First-principles data

MS2 gives MgRh2CoC (space group P4/mmm) a cell volume V (5 atoms) of 61.27 Å³.

DFT-HSE06 gives trigonal AlSi$_2$S (space group No. 164) a cell volume V (Z = 4) of 358.4 Å³.

DFT-HSE06 predicts that Co2HfSi2 (space group Fmmm) has a cell volume V (Z = 4) of 259.4 Å³ and a volume per atom of 12.97 Å³.

DFT-PBEsol gives orthorhombic Pt (space group No. 63) a cell volume V of 60.48 Å³, a number of atoms in the cell of 4 and a volume per atom of 15.12 Å³.

MACE-MPA-0 (machine-learned potential) gives trigonal Ti$_2$MnCN$_2$ (space group No. 156) a cell volume V of 54.95 Å³ and a number of atoms in the cell of 6.

DFT-r2SCAN predicts that monoclinic Ti$_6$Zn$_4$AlCd (space group No. 12) (remark: doubtful) has a cell volume V of 385.1 Å³ and a number of formula units Z of 2.

DFT (LDA) gives MgVS2 (space group C2/m) a cell volume V of 126.1 Å³, a number of formula units Z of 2 and a volume per atom of 15.76 Å³.

DFT-PBEsol gives rhombohedral Cu$_3$C (space group No. 167) a cell volume V (hexagonal axes) of 261.1 Å³ and a number of formula units Z of 6.

MACE-MPA-0 (machine-learned potential) gives tetragonal ordered Hf$_{0.5}$Ti$_{0.5}$PdGe$_2$ (space group No. 99) a cell volume V of 134.2 Å³, a number of atoms in the cell of 8 and a volume per atom of 16.78 Å³.

DFT-r2SCAN predicts that rhombohedral TaReO$_6$ (space group No. 148) has a cell volume V (hexagonal axes) of 318.2 Å³, a number of formula units Z of 3 and a volume per atom of 13.26 Å³.

DFT (LDA) gives orthorhombic CaBr$_2$ (space group No. 62) (remark: doubtful: it relaxed to a cell whose proportions differ from the given one's by over 8%) a cell volume V of 355.6 Å³ and a number of atoms in the cell of 12.

PET-OMat-S (machine-learned potential) gives rhombohedral Sc$_2$CrFeO$_6$ (space group No. 146) a cell volume V (hexagonal axes) of 333.5 Å³ and a number of formula units Z of 3.

DFT (LDA) predicts that monoclinic Al$_2$B$_4$N$_5$P (space group No. 8) has a cell volume V of 276.4 Å³ and a number of formula units Z of 2.

DFT-HSE06 predicts that tetragonal LiGaS$_2$ (space group No. 122) has a cell volume V (16 atoms) of 320.5 Å³ and a volume per atom of 20.03 Å³.

DFT-PBEsol predicts that orthorhombic ordered Ga$_{0.25}$Al$_{0.75}$N (space group No. 31) has a cell volume V of 171.0 Å³ and a number of atoms in the cell of 16.

vdW-DF3-opt2 gives triclinic ordered Sr$_2$Mg$_{0.5}$Zn$_{0.5}$AlIn$_2$ (space group No. 1) a cell volume V (12 atoms) of 328.3 Å³.